Computed values

Compound & Symmetry & Theory & Formation enthalpy [eV atom⁻¹] \\
\hline
cubic CaGa₂O₄ & Fd3̄m, No. 227 & r2SCAN+U & -2.45 \\